DFT results

HSE06 gives Hf2GaC (space group R-3m) a minimum optical phonon frequency ω_min at the Γ point (imaginary modes negative) of 116.6 cm^-1.